Hf2NbZn6 (P6/mmm) / r2SCAN / Fermi-level DOS including spin-orbit effects: 0.58 per eV per atom / cohesive energy per atom with spin-orbit coupling (SOC): 3.24 eV atom⁻¹
wurtz-stannite AgCd2GaS4 / r2SCAN / elastic modulus c44: 15.6 GPa / elastic modulus c55: 16.5 GPa / elastic modulus c66: 17.6 GPa
Ta5W (P4/mmm) / r2SCAN / ħω_p (intraband, unscreened): 7.32 eV / minimum unscreened ħω_p over polarizations: 5.79 eV / lowest volume plasmon energy E_p: 22.71 eV / plasmonic FOM (−Re ε/Im ε) at 633 nm: 0.06 / total solar absorptance of an opaque surface: 34 % / luminous transmittance T_lum for a 10 nm thin film: 33 %
tetragonal Cl4 Cs2 I2 Pt1 (I4/mmm) / r2SCAN+rVV10 / atomic volume: 32 Å^3/atom
cubic potassium hexafluorobismuthate(V) (Ia-3) / r2SCAN (remark: has imaginary modes) / largest imaginary phonon frequency: -27 cm⁻¹ / frequency of the highest phonon mode: 589 cm⁻¹ / maximum longitudinal phonon frequency at the Gamma point: 589 cm⁻¹
monoclinic Bi1 K1 Mg1 Se3 (P21/m) / r2SCAN+rVV10 / EFG V_zz (K): -0.26 ×10²¹ V/m² / potassium electric field gradient (EFG) asymmetry parameter: 0.29 / magnitude of the K quadrupole coupling constant: 0.386 MHz / highest-frequency K NQR line: 0.196 MHz / EFG V_zz (Bi): -14.3 ×10²¹ V/m² / bismuth electric field gradient (EFG) asymmetry parameter: 0.18
monoclinic Zn(NO3)2·2H2O (P21/c) / r2SCAN+rVV10 / elastic modulus c46: 2.0 GPa
hexagonal Cr2 Mg1 Te5 Zr1 (P-6m2) / r2SCAN+rVV10 (remark: the magnetic order is undecided) / net magnetic moment μ: 0.0 μ_B/atom